Computed values

[GGA-PBE] Na3Li(SO4)2·6H2O (R3c): calculated least direct gap = 5.10 eV
[r²SCAN] hexagonal Ti4C3Sb (P6_3/mmc): field gradient Vzz (Sb) = -27.0 ×10²¹ V/m², field gradient's asymmetry (Sb) = 0.00, quadrupole coupling size (Sb) = 355 MHz, highest NQR line (Sb) = 106 MHz
[GGA-PBEsol] tetragonal AuCu2AsSe4 (P-42m): volume = 20 Å³ per atom
[r2SCAN with HSE06 band edges] melilite-type Ba2MgGe2O7, Al replacing Mg (Al_Mg): unpaired electrons (charge +1) = 0.00, unpaired electrons (charge 0) = 1, unpaired electrons (charge -1) = 0.00
[r²SCAN] tetragonal TiTa5Mn4 (P4/mmm): reflectance (450 nm) = 58 %, reflectance (550 nm) = 56 %, reflectance (633 nm) = 57 %, reflectance (650 nm) = 57 %
[r²SCAN] Mg4Ag2Ga3 (C2/m): states at the Fermi level per eV per atom of its element (Ag 4d) = 0.049, states at the Fermi level per eV per atom of its element (Ga 4s) = 0.094, states at the Fermi level per eV per atom of its element (Ga 4p) = 0.44
[SevenNet-l3i5 (machine-learned potential)] V2Pd5Rh (I4/mmm): bulk modulus = 196 GPa
[DD-r2SCANH with spin-orbit coupling] rhombohedral ZnAlAsSe (R3m): excess of the least direct gap over the band gap by DD-r2SCANH = 0.00 eV